Calculated properties

Task: estimate the the study of a defect (r²SCAN, against HSE06's band edges, with one trapped carrier's self-interaction removed) result for N incorporated on the O sublattice in Bi3LiO7Si (No. 173).
Answer: peak position of the acceptor luminescence band 2.50 eV